DFT results

Compound, Symmetry, Case, Functional, Remark, Result
monoclinic CuO6TeZn2, "P21/c, No. 14", -, r2SCAN+U, -, enthalpy of formation -1.33 eV per atom
tetragonal CaPt2SiZn, "P4/nmm, No. 129", "neutral Pt vacancy (5-fold site), relative to the pure elements, supercell of 30 atoms", HSE06, doubtful: it includes the strain energy of another functional's geometry, ΔEf 2.48 eV